## C₃N₂H₄I (C2/m), 2D sheet, 1L
rVV10 results
cleavage energy: 0.32 J/m²

## ordered MoSe₀.₅Te₁.₅ (Pm), 2D sheet, 3 ML
r2SCAN+D3(BJ) results
cleavage energy: 0.42 J/m²

## ordered SnS₁.₅Se₀.₅ (P-1), 2D sheet, 1L
HSE06+D3 results
cleavage energy: 0.20 J/m²

## CaMgP2Se6 (R3), sheet, 3 layers
r2SCAN+rVV10 results
cleavage energy: 0.25 J/m²